{"compound": "orthorhombic BaCaSn2O6", "space_group": "Amm2", "method": "DFT (r2SCAN)", "volume of the unit cell [Å³]": 272.9, "number of formula units Z": 2, "volume per atom [Å³]": 13.64}